compound, space group, functional, remark, result
SeO2, C2/c, HSE06+D3(BJ), doubtful: it relaxed to a cell whose proportions differ from the given one's by over 8%, conventional cell volume 176.3 Å³; number of formula units Z 4
CsDySe2, "R-3m, rhombohedral", r²SCAN, -, volume of the conventional unit cell (hexagonal axes) 389.5 Å³; number of formula units Z 3
Pt6AlIn, "I4/mmm, tetragonal", PBEsol, -, conventional cell volume (16 atoms) 244.0 Å³
TlBa2Cu2CmO7, "Pmm2, orthorhombic", r2SCAN+U, -, volume of the unit cell (13 atoms) 191.6 Å³; volume per atom 14.74 Å³